Calculated properties

tetragonal TlCuFeSe2 (I-4m2); r2SCAN; cell volume 222.1 Å³; number of atoms in the cell 10
tetragonal Rb2MnCl5Br (I4mm); r2SCAN; cell volume 501.6 Å³; number of formula units Z 2
triclinic MgP2H2F10 (P-1); r2SCAN; cell volume (15 atoms) 172.9 Å³
trigonal NbMoS3Se (P3m1); PBE+D3(BJ); cell volume (6 atoms) 110.8 Å³
triclinic Mo9Ge (P-1); r2SCAN; cell volume (10 atoms) 155.5 Å³
tetragonal HgInGaSe4 (I-4); r2SCAN+rVV10; cell volume 374.6 Å³; number of formula units Z 2
MgCdTe2 (P-4m2); PBE; cell volume 140.6 Å³; number of formula units Z 1
tetragonal ScGaN2 (P-4m2); PBEsol; cell volume (4 atoms) 51.14 Å³
hexagonal SrAl5 (P6/mmm); PBE; cell volume 126.2 Å³; number of formula units Z 1
cubic GeTe; PET-MAD-S 1.6 (machine-learned potential); cell volume (Z = 4) 213.2 Å³; volume per atom 26.65 Å³
orthorhombic Cu3W13 (Amm2); PET-MAD-S 1.6 (machine-learned potential); cell volume (Z = 2) 489.5 Å³
BaHgIn3 (I-4m2); HSE06; cell volume 297.7 Å³; number of formula units Z 2
tetragonal VHfCN (I-4m2); r2SCAN; cell volume 170.0 Å³; number of atoms in the cell 16; volume per atom 10.62 Å³
rhombohedral HgInSbSe (R3m); PBEsol; cell volume (hexagonal axes) 383.6 Å³; number of atoms in the cell 12
hexagonal SiO2 (P6_222); SevenNet-l3i5+D3(BJ) (machine-learned potential); cell volume 124.6 Å³; number of formula units Z 3
hexagonal KSnAs (P6_3mc); MS2; cell volume (Z = 2) 187.9 Å³